We ran r²SCAN+rVV10 on MnGaGe in P4/nmm and found that its N(E) within ~0.4 eV of EF is 0.443 states/eV per atom, its spin polarization ratio near the Fermi energy is -23.58 % and its maximum local spin moment is 3.415 μ_B. Experiment gives it an ordered moment of 1.66 μB (Cu2Sb type, for Mn, M(I) site).